Simulation summary

Calculations on Cs$_{2}$CrCl$_{4}$ (I4$_{1}$md) with PBE yield an E$_{form}$ of -1.4 eV atom⁻¹. With WC, we obtain for SbAlP$_{2}$ (P3m1) an E$_{form}$ of 0.0 eV atom⁻¹. With PBE, we obtain for In$_{4}$SbAlAs$_{5}$P (Cm) an E$_{form}$ of -0.1 eV atom⁻¹. With HSE06+D3, we obtain for KSbS$_{2}$ (Cc) an E$_{form}$ of -0.8 eV atom⁻¹.